Calculations on SrZn2N2 in P-3m1 with PET-OMAD-S (machine-learned potential) yield a unit cell volume of 65.81 Å³ and a number of formula units Z of 1.
Calculations on GaAl2BN4 in P3m1 with MACE-MPA-0 (machine-learned potential) yield a unit cell volume of 77.78 Å³ and a number of formula units Z of 1.
Calculations on MgLu in Pm-3m with vdW-DF-cx yield a unit cell volume (Z = 1) of 50.12 Å³ and a volume per atom of 25.06 Å³.
With GGA-PBEsol, we obtain for V5Pd25Te8 in I4/m a unit cell volume of 1430 Å³, a number of atoms in the cell of 76 and a volume per atom of 18.81 Å³.
Calculations on Ni3RhSi4 in Pmn21 with r²SCAN yield a unit cell volume (16 atoms) of 199.2 Å³.
Calculations on Hf4Ir4Bi3Sb in P-43m with r²SCAN yield a unit cell volume of 260.5 Å³, a number of formula units Z of 1 and a volume per atom of 21.71 Å³.
With optB88-vdW, we obtain for YGa3N4 in I-42m a unit cell volume of 214.3 Å³, a number of atoms in the cell of 16 and a volume per atom of 13.39 Å³.
With r2SCAN+U, we obtain for CoFeO(BO3) warwickite in Pnma a unit cell volume of 273.0 Å³, a number of atoms in the cell of 28 and a volume per atom of 9.750 Å³.
Calculations on Ta2Se8I in I422 with GGA-PBE yield a unit cell volume (44 atoms) of 1244 Å³ and a volume per atom of 28.27 Å³.
With r²SCAN, we obtain for NaB2H7 in P21212 a unit cell volume (Z = 2) of 174.0 Å³.
With r²SCAN, we obtain for Li2PdO2 in Immm a unit cell volume of 103.0 Å³, a number of formula units Z of 2 and a volume per atom of 10.30 Å³.
With MACE-MPA-0 (machine-learned potential), we obtain for PdNi2Si4 in R-3m a unit cell volume (hexagonal axes, Z = 3) of 291.5 Å³.
With r²SCAN, we obtain for NaCo4Si2 in P4/nmm a unit cell volume (Z = 2) of 189.8 Å³.
With r²SCAN, we obtain for HfZr4Ta2Nb3Al30 in I4mm a unit cell volume of 1320 Å³ and a number of formula units Z of 2.
With GGA-PBEsol, we obtain for BaMgBi2 in P4/nmm a unit cell volume (Z = 2) of 265.5 Å³ and a volume per atom of 33.19 Å³.
Calculations on Fe4GeAs3 in Pm with r²SCAN yield a unit cell volume of 111.4 Å³ and a number of atoms in the cell of 8.